First-principles data

Crystal  Symmetry  Method  Result
Bi4AuTe3  R-3m, No. 166  r2SCAN+D4  conventional cell volume (hexagonal axes) 1558 Å³; number of formula units Z 6
Pb<sub>2</sub>CdO<sub>2</sub>BrCl  P-1  r2SCAN+rVV10  unit cell volume 310.6 Å³; number of formula units Z 2; volume per atom 22.18 Å³
MnCoIn  I4mm  MACE-MPA-0 (machine-learned potential)  volume of the unit cell 89.80 Å³; number of formula units Z 2; volume per atom 14.97 Å³
MgCdSe<sub>2</sub>  C2/m  r2SCAN  cell volume 348.9 Å³; number of atoms in the cell 16; volume per atom 21.81 Å³
K<sub>3</sub>NaGe<sub>2</sub>Si<sub>2</sub>  Pnma  r2SCAN  unit cell volume 1009 Å³; number of atoms in the cell 32
Pt  Fm-3m  r2SCAN  cell volume 61.17 Å³; number of atoms in the cell 4
Ir2Si  P-62m  SG4  conventional cell volume 123.9 Å³; number of atoms in the cell 9
Fe<sub>3</sub>N<sub>4</sub>  Fd-3m  PBEsol  cell volume 482.4 Å³; number of formula units Z 8
InAl2P2Sb  Imm2  HSE06  unit cell volume (Z = 2) 297.1 Å³
CdSnO<sub>3</sub>  C2/m  SevenNet-0 (machine-learned potential)  conventional cell volume (20 atoms) 283.5 Å³; volume per atom 14.18 Å³
TlMg<sub>7</sub>Be<sub>8</sub>S<sub>16</sub>  P-4  r2SCANh  cell volume V (64 atoms) 1182 Å³
Sc<sub>2</sub>NiZn  Fm-3m  PET-OMat-S (machine-learned potential)  volume of the unit cell 275.7 Å³; number of atoms in the cell 16
TlSe-type TlInSe<sub>2</sub>  -  r2SCAN  cell volume V 461.6 Å³; number of atoms in the cell 16
NbNiSi  F-43m  PET-OMAD-S (machine-learned potential)  unit cell volume 176.9 Å³; number of atoms in the cell 12
SrMnAsF  P4/nmm  r2SCAN  volume of the conventional unit cell 155.2 Å³; number of atoms in the cell 8
TiSi<sub>2</sub>O<sub>6</sub>  C2  HSE06  unit cell volume (Z = 2) 268.9 Å³
AlGa<sub>5</sub>As<sub>6</sub>  P31m  PET-MAD-S 1.6 (machine-learned potential)  unit-cell volume 274.2 Å³; number of formula units Z 1; volume per atom 22.85 Å³
V<sub>3</sub>In  P4/mmm  PBEsol  unit cell volume 59.32 Å³; number of atoms in the cell 4
Ca<sub>2</sub>CdTe<sub>2</sub>S  Immm  r2SCAN  cell volume V 340.7 Å³; number of formula units Z 2
PrVO<sub>4</sub>  I4<sub>1</sub>/amd  r2SCAN+U  conventional cell volume (Z = 4) 356.4 Å³
WTiO4  Pmmm  PET-OMAD-S (machine-learned potential)  unit cell volume (12 atoms) 129.3 Å³
Hf<sub>5</sub>TaN<sub>3</sub>  C2/m  r2SCAN  conventional cell volume 539.6 Å³; number of formula units Z 4; volume per atom 14.99 Å³
SnSi2S6  C2/c  r2SCAN+rVV10  unit-cell volume 836.6 Å³; number of atoms in the cell 36; volume per atom 23.24 Å³
Li3CoMnGaMo2O8  P2  r2SCAN+U  unit-cell volume (Z = 1) 157.4 Å³
Ca3SiO5  I4/mcm  PBEsol  unit cell volume (Z = 4) 435.5 Å³; volume per atom 12.10 Å³
Pd3Ni3Ag2AuIn6  R3  PBEsol  unit-cell volume (hexagonal axes, Z = 3) 795.7 Å³; volume per atom 17.68 Å³
Ca2Cu9Ti8Ru4O36  Immm  r2SCAN  unit cell volume (Z = 2) 1205 Å³
vacancy-ordered double perovskite Cs<sub>2</sub>TiCl<sub>6</sub>  -  PET-OMAD-S (machine-learned potential)  unit-cell volume (Z = 4) 1057 Å³; volume per atom 29.35 Å³
AsS<sub>2</sub>  P-3m1  PBEsol  unit cell volume (3 atoms) 59.77 Å³; volume per atom 19.92 Å³
Ta<sub>4</sub>Ir<sub>5</sub>P<sub>5</sub>  I-4  r2SCAN  cell volume (28 atoms) 501.1 Å³
Ga<sub>3</sub>AlN<sub>3</sub>As  P3m1  PET-OMAD-S (machine-learned potential)  volume of the conventional unit cell 107.6 Å³; number of formula units Z 1; volume per atom 13.45 Å³
cubic AlAs  -  r2SCAN  cell volume V (8 atoms) 183.6 Å³; volume per atom 22.94 Å³